Crystal & Space group & Theory & Result \\
\hline
cubic CaTiO3 & Pm-3m & TPSS & unit cell volume (5 atoms) 58.23 Å³ \\
trigonal BaCd$_{2}$P$_{2}$ & #164 & r2SCAN-L & cell volume (Z = 1) 129.1 Å³ \\
orthorhombic P$_{3}$SSc$_{4}$ & #65 & r2SCAN meta-GGA & unit cell volume (Z = 2) 296.3 Å³ \\
rhombohedral C$_{2}$N$_{3}$Ti$_{4}$V & #160 & GFN1-xTB (tight binding) & unit-cell volume (hexagonal axes) 269.1 Å³; number of formula units Z 3 \\
monoclinic AcNd$_{2}$Te$_{6}$Tl$_{3}$ & #12 & r2SCAN+rVV10 & unit-cell volume 891.6 Å³; number of atoms in the cell 24; volume per atom 37.15 Å³ \\
monoclinic Ag$_{2}$F$_{9}$Rb$_{3}$Sr & #12 & r2SCAN meta-GGA & volume of the unit cell (Z = 2) 539.4 Å³; volume per atom 17.98 Å³ \\
tetragonal MgRh$_{3}$V$_{2}$ & #123 & PET-OMat-S (machine-learned potential) & cell volume 85.97 Å³; number of formula units Z 1; volume per atom 14.33 Å³ \\
orthorhombic C$_{2}$Mo$_{7}$ & #63 & r2SCAN meta-GGA & cell volume (36 atoms) 487.4 Å³ \\
SrCaMgPAs & Cmc21 & PET-OMat-S (machine-learned potential) & cell volume (20 atoms) 526.3 Å³ \\
Lu6AuCd & Pm-3 & PET-OMat-S (machine-learned potential) & unit cell volume (Z = 1) 208.6 Å³ \\
cubic HfNa$_{8}$Sb$_{4}$ & #227 & r2SCAN+rVV10 & unit-cell volume 3157 Å³; number of atoms in the cell 104 \\
monoclinic Se$_{3}$Zr & #11 & PBE+D3(BJ) & volume of the conventional unit cell 183.9 Å³; number of formula units Z 2; volume per atom 22.99 Å³ \\